Simulation summary

compound	symmetry	system	measured	method	remark	result
BaSrSc2S6	Cm	-	-	r2SCAN	-	static dielectric constant 13.2
BaMn2Sn2	I4/mmm	-	-	r2SCAN	-	percent change of axes for 1 percent of volume (a) 0.33; percent change of axes for 1 percent of volume (c) 0.34
copper(111)/monolayer platinum disulfide contact	-	-	-	r2SCAN+rVV10	-	unrelaxed work of separation 1.305 J/m²; spacing 2.133 Å; work function of the contact 4.801 eV; change of vacuum level on adding the sheet 0.346 eV
chalcopyrite CuGaTe2	I-42d	uniaxial [100] strain of +2%	-	HISS+SOC	-	lowest optical phonon at the zone centre (negative if imaginary) 60.78 cm⁻¹
Ba3MgSb2O9	P-3m1	-	-	r2SCAN	-	elastic constant (C11) 265 GPa; elastic constant (C12) 74.1 GPa; elastic constant (C13) 63.7 GPa; elastic constant (C33) 280 GPa; elastic constant (C44) 80.4 GPa; elastic constant (C14) 16.3 GPa
a-Si48C12N40 (at.%, ρ = 2.466 g/cm³)	-	-	-	r2SCAN with HSE06's shift	a learned potential made the glass; this method failed a lab check: refractive index	refractive index at 633 nm 2.370
Ir3Si2	P-3m1	-	-	linear response in r2SCAN	-	electron-phonon coupling λ 0.17
HfV2NiSi4	Pm	-	-	MACE-MPA-0 (machine-learned potential)	-	shear modulus (Hill average) 46.36 GPa; Young's modulus (Hill average) 126.5 GPa; Poisson's ratio (Hill average) 0.365; longitudinal speed of sound in a polycrystal 5.643 km/s; transverse speed of sound in a polycrystal 2.604 km/s; elastic Debye temperature 364.9 K
CuS2F	C222_1	-	-	HSE06 + SOC	-	undoped Seebeck coefficient with scattering by density of states (300 K) 4 μV/K; undoped Seebeck coefficient with scattering by density of states (600 K) 7 μV/K; undoped Seebeck coefficient with scattering by density of states (900 K) 7 μV/K
chalcopyrite AgAlTe2	-	-	band gap = 2.35 eV (chalcopyrite)	DD-RSH-CAM with spin-orbit coupling	-	theoretical band gap 2.24 eV
Y2SiMoO8	I-4	-	-	r2SCAN	-	volume 11.6 Å³/atom
C16H24Mn2N2O10	P-1	-	-	r2SCAN+rVV10	-	shear modulus 12.2 GPa; Young's modulus 31.5 GPa; Poisson ratio 0.29; density 1.80 g/cm³; hydrostatic bulk modulus 21.7 GPa; universal anisotropy index 3.0
CsK2Fe3(P2O7)2Cl	P-1	-	-	r2SCAN+U	-	mean field temperature 51 K; Curie Weiss temperature -27 K; magnon bandwidth 6.8 meV; fastest magnon speed 1.8 km/s; slowest magnon speed 0.11 km/s
Ca3GaN3	P6_3/m	-	-	r2SCAN	-	field gradient Vzz (Ca) 4.56 ×10²¹ V/m²; field gradient's asymmetry (Ca) 0.08; quadrupole coupling size (Ca) 4.50 MHz; highest NQR line (Ca) 0.964 MHz; field gradient Vzz (Ga) 20.1 ×10²¹ V/m²; field gradient's asymmetry (Ga) 0.00
Zr6MnP2	P-62m	-	-	r2SCAN	-	net magnetic moment 0.00 μB/atom
a-Ge26As6Sb10Te24.4Se33.6	-	-	-	r2SCAN+D3	a learned potential made the glass	formation energy -0.067 eV/atom